Simulation summary

O3-RhNaO2 by PET-OMAD-S (machine-learned potential) => unit cell volume (hexagonal axes, 12 atoms) 128.9 Å³
In2O3 (Pbca) by r2SCAN+D3(BJ)-ATM => unit cell volume (Z = 8) 498.4 Å³, volume per atom 12.46 Å³
AlGaBr4 (Pnna) by DFT-HSE06 => conventional cell volume 889.9 Å³, number of formula units Z 4
BiSbGe2O7 (C2) by DFT-r2SCAN => volume of the unit cell (22 atoms) 311.7 Å³
TaSrF7 (P21/m) by r2SCAN0 => volume of the unit cell (Z = 2) 232.9 Å³, volume per atom 12.94 Å³
Ga7BN8 (Cm) by DFT-r2SCAN => conventional cell volume 338.9 Å³, number of formula units Z 2
Zn6S5Se (P3m1) by DFT-PBEsol => unit cell volume (12 atoms) 235.9 Å³
RbO3I (R3m) by DFT (LDA) => unit cell volume (hexagonal axes, Z = 3) 248.2 Å³
ordered ZnSe0.2S0.8 (I-4m2) by DFT-r2SCAN => conventional cell volume (20 atoms) 403.6 Å³
V2Ni (Fm-3m) by DFT-PBEsol => unit cell volume 167.4 Å³, number of atoms in the cell 12
AlNbTiC (P-3m1) by DFT-r2SCAN => unit-cell volume (Z = 2) 113.8 Å³
GeSc2Te4 (R3m) by rev-vdW-DF2 => unit cell volume (hexagonal axes) 606.0 Å³, number of atoms in the cell 21
beta-palladium hydride by SCAN => volume of the conventional unit cell (8 atoms) 68.24 Å³
Rh3Mn2P (P-3m1) by vdW-DF-C09 => conventional cell volume (Z = 1) 79.34 Å³
ZnLaCsTe3 (Cmcm) by SevenNet-l3i5 (machine-learned potential) => volume of the conventional unit cell (24 atoms) 970.6 Å³
SrHOI (C2/m) by DFT-PBEsol => cell volume (Z = 4) 369.9 Å³, volume per atom 23.12 Å³
luzonite-type In0.25Ga0.75P by PET-OMAD-S (machine-learned potential) => volume of the unit cell (8 atoms) 171.0 Å³
ScLiTe2 (P-3m1) by DFT-HSE06 => cell volume V (4 atoms) 102.6 Å³, volume per atom 25.66 Å³
InWBa3P4 (I4/mcm) by DFT-r2SCAN => unit cell volume (Z = 4) 1042 Å³, volume per atom 28.94 Å³
AlGaAs2 (Cm) by PBE+D3(BJ) => volume of the unit cell 184.1 Å³, number of formula units Z 2
SnRuCoTa (F-43m) by DFT-r2SCAN => unit cell volume 247.0 Å³, number of atoms in the cell 16
Sc4YN5 (I4/m) by DFT-PBEsol => volume of the conventional unit cell 236.8 Å³, number of atoms in the cell 20
ZrSiGeO6 (P2) by DFT-PBE => volume of the conventional unit cell (9 atoms) 168.4 Å³
MoTaN2Br2 (P-6m2) by PBE+D3(BJ) => unit cell volume 92.72 Å³, number of formula units Z 1